First-principles data

Crystal	Symmetry	Functional	Result
Ti-Co-Pt compound TiCoPt	Cmcm	r²SCAN	states at the Fermi level per eV per atom of its element (Ti 3d) 0.49; states at the Fermi level per eV per atom of its element (Co 3d) 0.58; states at the Fermi level per eV per atom of its element (Pt 5d) 0.21
Ta4BC	P2/m	r²SCAN	states at the Fermi level per eV per atom of its element (Ta 5d) 0.59; states at the Fermi level per eV per atom of its element (B 2p) 0.16; states at the Fermi level per eV per atom of its element (C 2p) 0.10
W-Mn compound WMn2	P63/mmc	r²SCAN	states at the Fermi level per eV per atom of its element (W 5d) 0.66; states at the Fermi level per eV per atom of its element (Mn 3d) 0.63
Ca2AuGe3	Fmmm	r²SCAN	states at the Fermi level per eV per atom of its element (Ca 3d) 0.16; states at the Fermi level per eV per atom of its element (Au 5d) 0.025; states at the Fermi level per eV per atom of its element (Ge 4s) 0.002; states at the Fermi level per eV per atom of its element (Ge 4p) 0.12
silver tin arsenide (AgSn2As3)	Cc	r2SCAN+rVV10	states at the Fermi level per eV per atom of its element (Ag 4d) 0.007; states at the Fermi level per eV per atom of its element (Sn 5s) 0.004; states at the Fermi level per eV per atom of its element (Sn 5p) 0.005; states at the Fermi level per eV per atom of its element (As 4s) 0.002; states at the Fermi level per eV per atom of its element (As 4p) 0.018
Au-Ga-Bi compound Au2GaBi	Pmmn	r²SCAN	states at the Fermi level per eV per atom of its element (Au 5d) 0.099; states at the Fermi level per eV per atom of its element (Ga 4s) 0.11; states at the Fermi level per eV per atom of its element (Ga 4p) 0.39; states at the Fermi level per eV per atom of its element (Bi 6s) 0.029; states at the Fermi level per eV per atom of its element (Bi 6p) 0.54
Ca-Mg-Sn compound CaMg4Sn3	P4/mmm	r²SCAN	states at the Fermi level per eV per atom of its element (Ca 3d) 0.13; states at the Fermi level per eV per atom of its element (Sn 5s) 0.015; states at the Fermi level per eV per atom of its element (Sn 5p) 0.26
Ba-Ca-Pt-Al compound BaCaPtAl	R3m	r2SCAN+rVV10	states at the Fermi level per eV per atom of its element (Ba 5d) 0.91; states at the Fermi level per eV per atom of its element (Ca 3d) 0.40; states at the Fermi level per eV per atom of its element (Pt 5d) 0.23; states at the Fermi level per eV per atom of its element (Al 3p) 0.90
Hg4SeS3	Pmn21	r2SCAN+rVV10	states at the Fermi level per eV per atom of its element (Hg 5d) 0.001; states at the Fermi level per eV per atom of its element (Se 4p) 0.007; states at the Fermi level per eV per atom of its element (S 3p) 0.006
Y3RhPt2Al2Sn	Amm2	r²SCAN	states at the Fermi level per eV per atom of its element (Y 4d) 0.93; states at the Fermi level per eV per atom of its element (Rh 4d) 0.53; states at the Fermi level per eV per atom of its element (Pt 5d) 0.21; states at the Fermi level per eV per atom of its element (Al 3p) 0.78; states at the Fermi level per eV per atom of its element (Sn 5s) 0.030; states at the Fermi level per eV per atom of its element (Sn 5p) 0.66
La-Rh-Pd-Al compound LaRhPd2Al4	R-3m	r²SCAN	states at the Fermi level per eV per atom of its element (La 5d) 0.79; states at the Fermi level per eV per atom of its element (La 4f) 0.12; states at the Fermi level per eV per atom of its element (Rh 4d) 0.42; states at the Fermi level per eV per atom of its element (Pd 4d) 0.21; states at the Fermi level per eV per atom of its element (Al 3p) 0.28
cobalt aluminum germanide (CoAl6Ge2)	P-62m	r²SCAN	states at the Fermi level per eV per atom of its element (Co 3d) 0.19; states at the Fermi level per eV per atom of its element (Al 3p) 0.10; states at the Fermi level per eV per atom of its element (Ge 4s) 0.008; states at the Fermi level per eV per atom of its element (Ge 4p) 0.15
Rh-Zn-Ga compound Rh4ZnGa3	R-3m	r²SCAN	states at the Fermi level per eV per atom of its element (Rh 4d) 0.24; states at the Fermi level per eV per atom of its element (Zn 3d) 0.008; states at the Fermi level per eV per atom of its element (Ga 4s) 0.013; states at the Fermi level per eV per atom of its element (Ga 4p) 0.083
cesium thallium cerium selenide (Cs4TlCe3Se8)	R-3m	r2SCAN+rVV10	states at the Fermi level per eV per atom of its element (Tl 6s) 0.98; states at the Fermi level per eV per atom of its element (Tl 6p) 0.015; states at the Fermi level per eV per atom of its element (Ce 5d) 0.13; states at the Fermi level per eV per atom of its element (Ce 4f) 4.91; states at the Fermi level per eV per atom of its element (Se 4p) 0.20
zirconium nickel germanide (Zr3NiGe2)	Pnma	r²SCAN	states at the Fermi level per eV per atom of its element (Zr 4d) 0.77; states at the Fermi level per eV per atom of its element (Ni 3d) 0.60; states at the Fermi level per eV per atom of its element (Ge 4s) 0.007; states at the Fermi level per eV per atom of its element (Ge 4p) 0.12
Pt-Co-Al compound Pt2CoAl	I4/mmm	r²SCAN	states at the Fermi level per eV per atom of its element (Pt 5d) 0.14; states at the Fermi level per eV per atom of its element (Co 3d) 0.35; states at the Fermi level per eV per atom of its element (Al 3p) 0.17
Y11Pd4Zn9	Cmmm	r²SCAN	states at the Fermi level per eV per atom of its element (Y 4d) 1.00; states at the Fermi level per eV per atom of its element (Pd 4d) 0.11; states at the Fermi level per eV per atom of its element (Zn 3d) 0.013
hafnium silver silicide (HfAgSi)	P-6m2	r²SCAN	states at the Fermi level per eV per atom of its element (Hf 5d) 0.98; states at the Fermi level per eV per atom of its element (Ag 4d) 0.12; states at the Fermi level per eV per atom of its element (Si 3p) 0.18
Ti-Ir-Ga compound TiIr6Ga5	Immm	r²SCAN	states at the Fermi level per eV per atom of its element (Ti 3d) 0.40; states at the Fermi level per eV per atom of its element (Ir 5d) 0.31; states at the Fermi level per eV per atom of its element (Ga 4s) 0.030; states at the Fermi level per eV per atom of its element (Ga 4p) 0.10
Sr-Cu-Ga compound Sr2Cu2Ga	Immm	r²SCAN	states at the Fermi level per eV per atom of its element (Sr 4d) 0.54; states at the Fermi level per eV per atom of its element (Cu 3d) 0.12; states at the Fermi level per eV per atom of its element (Ga 4s) 0.028; states at the Fermi level per eV per atom of its element (Ga 4p) 1.06
zirconium titanium selenide (Zr2TiSe4)	C2/m	r²SCAN	states at the Fermi level per eV per atom of its element (Zr 4d) 0.78; states at the Fermi level per eV per atom of its element (Ti 3d) 0.68; states at the Fermi level per eV per atom of its element (Se 4p) 0.074
La-Ni-Ga-Sn compound La2Ni4GaSn3	P-4m2	r²SCAN	states at the Fermi level per eV per atom of its element (Sn 5p) 0.46
Cu-Ga compound Cu3Ga	P63/mmc	r²SCAN	states at the Fermi level per eV per atom of its element (Cu 3d) 0.11; states at the Fermi level per eV per atom of its element (Ga 4s) 0.090; states at the Fermi level per eV per atom of its element (Ga 4p) 0.48
rhodium palladium germanide (RhPd3Ge2)	Pmc21	r²SCAN	states at the Fermi level per eV per atom of its element (Pd 4d) 0.15; states at the Fermi level per eV per atom of its element (Rh 4d) 0.51; states at the Fermi level per eV per atom of its element (Ge 4s) 0.035; states at the Fermi level per eV per atom of its element (Ge 4p) 0.21
La4PTe3	R-3m	r2SCAN+rVV10	states at the Fermi level per eV per atom of its element (La 5d) 0.73; states at the Fermi level per eV per atom of its element (La 4f) 0.14; states at the Fermi level per eV per atom of its element (P 3p) 0.058; states at the Fermi level per eV per atom of its element (Te 5s) 0.003; states at the Fermi level per eV per atom of its element (Te 5p) 0.069
V-In compound V5In	Cmmm	r²SCAN	states at the Fermi level per eV per atom of its element (V 3d) 0.64; states at the Fermi level per eV per atom of its element (In 5s) 0.011; states at the Fermi level per eV per atom of its element (In 5p) 0.099
Fr2Hg2F7	C2/m	r²SCAN	states at the Fermi level per eV per atom of its element (Hg 5d) 0.53; states at the Fermi level per eV per atom of its element (F 2p) 0.29
Zr-In-Ga compound Zr4In5Ga2	P2/m	r²SCAN	states at the Fermi level per eV per atom of its element (Zr 4d) 0.92; states at the Fermi level per eV per atom of its element (In 5s) 0.024; states at the Fermi level per eV per atom of its element (In 5p) 0.16; states at the Fermi level per eV per atom of its element (Ga 4s) 0.019; states at the Fermi level per eV per atom of its element (Ga 4p) 0.18
Mg-Zr-Ni compound Mg3ZrNi8	P3m1	r²SCAN	states at the Fermi level per eV per atom of its element (Zr 4d) 0.68; states at the Fermi level per eV per atom of its element (Ni 3d) 0.83
Ca-Au-Sn compound Ca2AuSn	Amm2	r²SCAN	states at the Fermi level per eV per atom of its element (Ca 3d) 0.27; states at the Fermi level per eV per atom of its element (Au 5d) 0.032; states at the Fermi level per eV per atom of its element (Sn 5s) 0.016; states at the Fermi level per eV per atom of its element (Sn 5p) 0.54
La-Pd-Sn compound La2PdSn8	P4/mmm	r²SCAN	states at the Fermi level per eV per atom of its element (La 5d) 0.47; states at the Fermi level per eV per atom of its element (La 4f) 0.22; states at the Fermi level per eV per atom of its element (Pd 4d) 0.32; states at the Fermi level per eV per atom of its element (Sn 5s) 0.11; states at the Fermi level per eV per atom of its element (Sn 5p) 0.43
Ti-Pt-Zn compound Ti4Pt5Zn	P4/mmm	r²SCAN	states at the Fermi level per eV per atom of its element (Ti 3d) 0.76; states at the Fermi level per eV per atom of its element (Pt 5d) 0.19; states at the Fermi level per eV per atom of its element (Zn 3d) 0.006